Computed values

Q: What does r2SCAN+rVV10 give for a rhombohedral NaGdSe₂(101̄4) slab (R3̄m) (NaGdSe₂ termination above NaGdSe₂)?
A: The tensile surface stress averaged over directions is 0.6 N/m.